Calculated properties

Q: What does r2SCAN meta-GGA give for InBi (P4/nmm) (remark: doubtful: it relaxed to a cell whose proportions differ from the given one's by over 8%)?
A: The unit-cell volume is 126.3 Å³, the number of formula units Z is 2 and the volume per atom is 31.57 Å³.

Q: What does r2SCAN meta-GGA give for MnCu2P2 (P-4m2)?
A: The unit-cell volume (Z = 1) is 80.30 Å³.

Q: What does DFT (PBE) give for hcp Re?
A: The unit-cell volume is 29.86 Å³, the number of atoms in the cell is 2 and the volume per atom is 14.93 Å³.

Task: estimate the PET-MAD-S 1.6 (machine-learned potential) result for BaPt2GeBi (P2_1/m).
Answer: unit-cell volume 235.4 Å³, number of formula units Z 2 and volume per atom 23.54 Å³

Q: What does DFT (PBE) give for Pr3Ni3Pb4 (I-43d)?
A: The unit-cell volume (Z = 4) is 969.2 Å³ and the volume per atom is 24.23 Å³.

Task: estimate the rev-vdW-DF2 result for MnS2 (P-3m1).
Answer: unit-cell volume (3 atoms) 50.87 Å³ and volume per atom 16.96 Å³

Q: What does rVV10 give for TiPtSe4 (P2/m)?
A: The unit-cell volume (6 atoms) is 135.6 Å³ and the volume per atom is 22.61 Å³.

Q: What does r2SCAN meta-GGA give for CeMg8Zn (Cm)?
A: The unit-cell volume (Z = 4) is 898.0 Å³.

Q: What does rev-vdW-DF2 give for TlI (F-43m)?
A: The unit-cell volume is 479.2 Å³ and the number of atoms in the cell is 8.

Task: estimate the r2SCAN meta-GGA result for Fe11Co3Sn2 (Pm-3m).
Answer: unit-cell volume 205.4 Å³ and number of formula units Z 1

Task: estimate the GFN1-xTB (tight binding) result for wurtzite InP.
Answer: unit-cell volume 106.8 Å³, number of formula units Z 2 and volume per atom 26.70 Å³

Q: What does PET-MAD-S 1.6 (machine-learned potential) give for LaAlS3 (R-3c)?
A: The unit-cell volume (hexagonal axes, 30 atoms) is 615.6 Å³ and the volume per atom is 20.52 Å³.

Task: estimate the r2SCAN meta-GGA result for Zr2TlC (P6_3/mmc).
Answer: unit-cell volume 148.4 Å³, number of atoms in the cell 8 and volume per atom 18.55 Å³

Task: estimate the DFT (PBEsol) result for In2O3 (P2_1/m).
Answer: unit-cell volume (20 atoms) 243.0 Å³

Task: estimate the DFT (PBE) result for Mn3VFe4Co4Si4 (P-43m).
Answer: unit-cell volume 176.9 Å³ and number of formula units Z 1

Q: What does DFT (PBE) give for WSe3 (P4/nmm) (remark: doubtful)?
A: The unit-cell volume (Z = 2) is 304.6 Å³.

Q: What does DFT (PBE) give for NaAsF4 (Cmmm)?
A: The unit-cell volume is 182.4 Å³, the number of atoms in the cell is 12 and the volume per atom is 15.20 Å³.

Q: What does r2SCAN meta-GGA give for BaLa4Si3O13 (P21/m)?
A: The unit-cell volume (Z = 2) is 612.4 Å³ and the volume per atom is 14.58 Å³.

Task: estimate the DFT (PBE) result for In2GaAlO6 (Cm).
Answer: unit-cell volume 244.7 Å³ and number of formula units Z 2

Q: What does DFT (PBEsol) give for BeZn3S3Te (P3m1)?
A: The unit-cell volume (Z = 1) is 159.9 Å³ and the volume per atom is 19.99 Å³.

Q: What does DFT (PBEsol) give for CsMg2Zn2As3 (Pmmm)?
A: The unit-cell volume (8 atoms) is 194.7 Å³ and the volume per atom is 24.33 Å³.

Task: estimate the PET-OMat-S (machine-learned potential) result for NbZr2MoB8 (Pmmm).
Answer: unit-cell volume 115.9 Å³ and number of formula units Z 1

Task: estimate the r2SCAN meta-GGA result for Ag2Nb4O7(SeO3)4 (P-1).
Answer: unit-cell volume 419.9 Å³ and number of atoms in the cell 29

Q: What does PET-OMat-S (machine-learned potential) give for Cr2Zn2CoNi (Amm2)?
A: The unit-cell volume is 144.0 Å³ and the number of formula units Z is 2.